Formula; Symmetry; Method; Effective mass of electrons in the (001) plane [m_e]; Effective electron mass in the c direction [m_e]
RbTlNiCl6; P312; r2SCAN+U+rVV10; 1.3; 1.6